Calculated properties

| Crystal | Space group | System | Theory | Remark | Result |
|---|---|---|---|---|---|
| monoclinic U2CeRb3Se6 | C2/m | - | r2SCAN+rVV10 | - | electron effective mass m* 0.50 m₀ |
| tetragonal Ga2NiMgBa | P4/mmm | - | r2SCAN | - | principal EFG component V_zz at the Ga site -13.3 ×10²¹ V/m²; Ga quadrupolar asymmetry parameter η_Q 0.42; magnitude of the Ga quadrupole coupling constant 55.0 MHz; highest Ga NQR frequency 28.3 MHz |
| tetragonal Ni3RuY4 (110) surface | P4/mmm | 7.1 Å thin film | HSE06 | - | DOS within ~0.2 eV of E_F 0.660 states/eV per atom |
| SiMgOxNy glass (Si:Mg = 81:19, O:N = 91:9) | - | - | r2SCAN+rVV10 | a learned potential made the glass | vibrational specific heat (harmonic, T = 500 K) 0.987 J/g·K; vibrational specific heat (harmonic, T = 600 K) 1.05 J/g·K |
| rhombohedral In4HgP4S | R3m | - | perturbation theory (r2SCAN) | - | ε_∞ used in AMSET 9.5 |
| orthorhombic CoTiSi (001) surface | Pnma | outermost layer Co, subsurface Si | r2SCAN | - | site-projected magnetic moment of the outermost Co atoms 1.70 μ_B |
| TeSe | P1 | - | r2SCAN+SOC | The undoped crystal's own electrons and holes change the coefficient by 10 μV/K or more up to 10¹⁸ per cm³ at 600 K and up to 10¹⁹ at 900 K, and the second set's often at heavier doping and lower temperature too. Those values hang on the gap, and on giving electrons and holes the same relaxation time. r2SCAN usually makes a gap too narrow. HSE06 gives these bands a gap of 0.86 eV | undoped electrical conductivity over relaxation time along the third principal axis at 300 K 3.3e-05 ×10¹⁸ per Ω m s; undoped electrical conductivity over relaxation time along the third principal axis at 600 K 0.020 ×10¹⁸ per Ω m s; undoped electrical conductivity over relaxation time along the third principal axis at 900 K 0.24 ×10¹⁸ per Ω m s |
| Na2CeP2 | P-3m1 | - | r2SCAN | - | m*_DOS (electrons) 25 m₀; effective density of states at the conduction band edge at 300 K 3.1e+21 cm^-3; energy of the next conduction band above the lowest one 0.03 eV; m_h* 1.8 m₀; density-of-states mass m_d* for holes 8.5 m₀; effective valence band density of states (300 K) 6.2e+20 cm^-3 |
| monoclinic UMg2Na3S6 | C2/m | - | r2SCAN | - | electron effective mass m* 7.70 m₀ |
| rhombohedral Zr2CeN4 | R-3m | - | r2SCAN shifted to the HSE06 gap | - | n_∞ 2.95; electronic contribution to the dielectric constant 8.72; refractive index n (λ = 589 nm) 3.25; Δn(λ → ∞) 0.145; birefringence Δn at 589 nm 0.153; absorption threshold for vertical transitions at α = 1 μm⁻¹ 2.56 eV |
| monoclinic Pd8NbTa2 | C2/m | - | r2SCAN | - | perceptual lightness L* 79; colour parameter a* 0.00; b* 1; chroma C* 1 |
| monoclinic Zr6Hf3Sc | C2/m | - | r2SCAN | - | unscreened plasma frequency 1.98 eV; Fermi velocity v_F (rms) 1.96 ×10⁵ m/s; ρ_0λ product 26.9 ×10⁻¹⁶ Ω m²; smallest principal plasma frequency 1.54 eV; maximum plasma frequency 2.54 eV; ρ × λ (best axis) 18.5 ×10⁻¹⁶ Ω m² |
| tetragonal In6NiCo | P4/mmm | - | HSE06 | - | calculated VBM–CBM gap 0.00 eV |
| monoclinic Cu2GeTe3 | Cc | - | r2SCAN+rVV10 | - | avg. Bader vol. (Cu) 16.7 Å³; avg. Bader vol. (Ge) 21.4 Å³; avg. Bader vol. (Te) 34.5 Å³ |
| tetragonal RuFeO4 | I4_1md | - | r2SCAN+U | - | high-frequency edge of the phonon DOS 749 cm^-1; phonon band center 381 cm^-1; Debye temperature from the first moment of the phonon density of states 731 K; ZPVE 70.8 meV atom⁻¹; isochoric specific heat capacity (298 K) 0.505 J/g·K |
| monoclinic ordered Cd0.5Zn0.5Se0.5Te0.5 | Cc | - | PET-OMAD-S (machine-learned potential) | without LO-TO splitting | highest phonon wavenumber at q = 0 (without LO–TO splitting) 209 cm^-1 |